r2SCAN meta-GGA run on Ti3Ru4Ga (R-3m) finished: interband contribution to ε2 at 3 eV = 30, interband contribution to ε2 at 5 eV = 14